Task: estimate the r²SCAN+D4 result for GeH2Br2 (P2_1).
Answer: conventional cell volume (10 atoms) 224.6 Å³

Q: What does r²SCAN+D3(BJ) give for W3Se3S2Te (Cm)?
A: The volume of the unit cell is 368.8 Å³ and the number of formula units Z is 2.